CsAuI2Cl (space group I4/mmm)
functional: r2SCAN+rVV10
mn* parallel to the (001) plane: 0.12 m₀

LiYBr4 (space group C2/m)
functional: HSE06+D3
calculated bandgap: 4.32 eV

CsTbCdTe3 (space group Cmcm)
functional: r2SCAN+rVV10
rms vibrational amplitude of Cs in the a direction at 298 K: 0.149 angstrom
u_rms(Cs) along b at 298 K: 0.144 angstrom
Cs c-axis RMS displacement at 298 K: 0.186 angstrom
rms vibrational amplitude of Tb in the a direction at 298 K: 0.103 angstrom
u_rms(Tb) along b at 298 K: 0.135 angstrom
Tb c-axis RMS displacement at 298 K: 0.107 angstrom

4H hexagonal perovskite BaCrO3
functional: r2SCAN+U
perceptual lightness L*: 42
redness (a*): 2
b*: -6
chroma (C*ab): 7

BaHoAgTe3(011) surface (space group Cmcm)
functional: r²SCAN
remark: 4f levels left out
surface ionization potential (IP): 4.93 eV

MgNi6In8 (space group R-3)
functional: r²SCAN
average QTAIM charge of Mg: 1.57 e
average QTAIM charge of Ni: -0.59 e
average QTAIM charge of In: 0.24 e

BaPd2In (space group R-3m)
functional: r²SCAN
barium 5d density of states at the Fermi energy per eV per barium atom: 0.47
palladium 4d density of states at the Fermi energy per eV per palladium atom: 0.22
indium 5s density of states at the Fermi energy per eV per indium atom: 0.057
indium 5p density of states at the Fermi energy per eV per indium atom: 0.66

Na4Mn3PaSe8 (space group R-3m)
functional: r²SCAN
Mn-site μ_spin magnitude (incl. SOC): 4.29 μB
Pa-site μ_spin magnitude (incl. SOC): 0.17 μB
total spin magnetization with SOC: 13.99 μB per formula unit

LaPt2Zn2 (space group I4/mmm)
functional: r²SCAN
temperature coefficient of resistance (TCR) at 300 K: 0.34 % per K
specific electrical resistance at 77 K: 4.4 micro-ohm cm
resistivity of a 8 nm nanowire along the most favorable of the three axes at 300 K: 30 micro-ohm cm
current-weighted electron mean free path at 300 K: 7.0 nm
Drude lifetime τD at T = 300 K: 8.9 fs
electronic thermal conductivity κe at 300 K estimated using the Wiedemann-Franz law: 37 W m-1 K-1

Y4C7 (space group P2_1/c), free holes
functional: HSE06 + SOC
Seebeck coefficient (1e+18 cm⁻³ doping, 300 K): 424 uV/K
Seebeck coefficient (1e+19 cm⁻³ doping, 300 K): 232 uV/K
Seebeck coefficient (1e+20 cm⁻³ doping, 300 K): 78 uV/K
Seebeck coefficient (1e+21 cm⁻³ doping, 300 K): 32 uV/K

K2CuVS4 (space group Fddd), absolute temperature 300 K
functional: r2SCAN+rVV10
lattice contribution to the thermal conductivity: 1.2 W m-1 K-1
isotopically pure lattice thermal conductivity: 1.2 W m-1 K-1
lattice thermal conductivity κL for 100 nm grains: 1.0 W m-1 K-1
lattice thermal diffusivity (D_lat): 0.78 mm²/s
constant-volume heat capacity: 1.56 MJ/(m³ K)
anharmonic phonon line width in % of frequency (heat-capacity-weighted average): 3.4

C14H8Cu2N14 (space group P2_1/c)
functional: r2SCAN+rVV10
calculated minimum direct band gap: 1.52 eV

RhNiHg2 (space group P4/mmm)
functional: r²SCAN
softest optical mode frequency at q = 0 (negative if unstable): 42.85 cm⁻¹

NiAlS2 (space group I2_12_12_1)
functional: HSE06
calculated bandgap: 1.65 eV

LaPd2Al2 (space group P4/nmm)
functional: r²SCAN
room-temperature resistivity: 54.0 micro-ohm cm

LaMg2Pd2Ga2 (space group R-3m)
functional: r²SCAN
4s orbital population per Ga atom (occupied states): 1.3
centre of gravity of the occupied Ga 4s states with respect to the Fermi energy: -6.44 eV
4p orbital population per Ga atom (occupied states): 2.6
centre of gravity of the occupied Ga 4p states with respect to the Fermi energy: -2.33 eV

BiMgFe2O6 (space group R3)
functional: HSE06
calculated bandgap: 0.14 eV

HfZrMo (space group I4mm)
functional: r²SCAN
average QTAIM charge of Hf: 0.65 e
average QTAIM charge of Zr: 0.83 e
average QTAIM charge of Mo: -1.48 e

beta-Ga2O3 (space group C2/m), N on O's site next to Ti on Ga's site
functional: PBE0
remark: N_O–Ti_Ga(+5) may not be converged; the host may rearrange around N_O–Ti_Ga(+5)
association energy ((N(O)–Ti(Ga))^{+5} formed from N(O)^{+4} + Ti(Ga)^{+1}, > 0 is attractive): -1.97 eV

PtCuGa4 (space group P4/mmm)
functional: r²SCAN
ε1 at 633 nm: -12
imaginary part of the dielectric function at 633 nm: 12

Li2Si2O5 (space group Pbcn)
functional: r²SCAN
bulk modulus B: 76 GPa

Sc2CI2 (space group P-3c1)
functional: r2SCAN+rVV10
interlayer sliding barrier: 0.20 meV Å⁻²
sliding barrier ΔE_slide (larger value if there are two inequivalent gaps): 0.20 meV Å⁻²

BiSbS (space group C2/m)
functional: r2SCAN+rVV10
mass density: 6.96 g/cm3
energy relative to competing phases: 52 meV per atom
cohesive energy: 3.01 eV per atom

Pt2Pd9Cu (space group P4/mmm), Cd substituting for Pd (site 4 of 4), 11.1% Cd
functional: r²SCAN
DOS near EF (about ±0.4 eV): 1.179 states/eV per atom